Calculated properties

Compound  Space group  Case  Method  Remark  Result
Td-WTe2(001)/tetragonal SrHBr(001) junction  -  -  r²SCAN+rVV10  this method failed a lab check: work of separation  separation work 0.214 J/m²
K2SrCeTe4  P2/m  -  r²SCAN+rVV10  -  main component V_zz of the EFG tensor at Sr 1.63 ×10²¹ V/m²; EFG asymmetry parameter η at the Sr site 0.53; magnitude of C_Q(Sr) 12.0 MHz; maximum strontium nuclear quadrupole resonance (NQR) frequency 1.95 MHz
cubic NaCl(100)/cubic BP(100) junction, coincidence cell 2  -  -  r²SCAN+rVV10  -  separation work 0.179 J/m²
monoclinic K2Os3NbO12  C2  -  DFT-r2SCAN  -  cell volume per atom 14.8 Å³ per atom
RbAtBr2  R-3m  -  r²SCAN+rVV10 shifted to the HSE06 gap  -  calculated energy difference ΔE (absorption onset minus band gap) 0.49 eV; α_direct at λ = 589 nm 0.00 per μm; limiting efficiency of a 0.5-micrometre-thick solar cell based on the direct absorption spectrum 2.6 %
monoclinic SrAl2GeO6  C2/c  silicon replacing aluminum (SiAl), under the most favorable growth conditions for the defect  r²SCAN with HSE06 band edges  further charges may be stable  formation energy at the VBM for charge state +1 -2.96 eV
tetragonal BaPdIn5  P4/mmm  -  DFT-r2SCAN  -  bare conduction-electron plasma energy E_p 5.27 eV; minimum unscreened ħω_p over polarizations 4.62 eV; lowest-energy plasmon 11.25 eV; −ε_1/ε_2 at 633 nm 0.91; solar absorptance of an opaque sample 28 %; visible transmittance T_vis at a film thickness of 10 nm 24 %
monoclinic C13SbN2H11Br2  Cm  -  r²SCAN with spin–orbit coupling  -  spin-orbit-induced spin splitting in the valence band 3 meV; valence-band linear Rashba/Dresselhaus spin-splitting coefficient 0.08 eV Å; conduction band spin-splitting energy 0.00 meV
high-temperature hexagonal BaAl2O4 (10-12)  -  -  DFT-r2SCAN  -  γ_surf 1.51 J/m²
PbSn3Br8  R-3m  -  r²SCAN+rVV10  -  in-plane electron effective mass m*_ab 0.34 m0; electron effective mass along c 2.5 m0
Ag2W2O7  P-1  -  DFT-r2SCAN  -  E_hull 0.0 meV per atom; energy of cohesion 5.52 eV/atom; density ρ 7.68 g cm⁻³; E_form (SOC) -1.734 eV/atom
rhombohedral MgSnAsSb  R3m  -  HISS+SOC  -  calculated bandgap 0.70 eV
tetragonal La2TiIr4Ga3  P-4m2  -  DFT-r2SCAN  -  resistivity × MFP, worst axis 36.2 ×10⁻¹⁶ Ω m²
hcp Os(10-10)/B2 TiTc(100) junction  -  -  r²SCAN+rVV10  -  separation work 5.91 J/m²; shortest interfacial contact distance 2.36 Å; interfacial contact potential 0.87 eV
monoclinic C15H17CuN5O  P21  -  r²SCAN+rVV10  -  number of 3d electrons per copper atom in filled states 9.3; barycentre of the filled part of the Cu 3d band referenced to the valence band edge E_v -2.51 eV; number of 2p electrons per carbon atom in filled states 2.8; barycentre of the filled part of the C 2p band referenced to the valence band edge E_v -5.90 eV; number of 2p electrons per oxygen atom in filled states 4.7; barycentre of the filled part of the O 2p band referenced to the valence band edge E_v -4.43 eV
monoclinic Na2MgSnTe4  C2  -  r²SCAN+rVV10  -  density ρ 4.44 g cm⁻³; decomposition energy (negative if stable) 24 meV per atom; energy of cohesion 2.95 eV/atom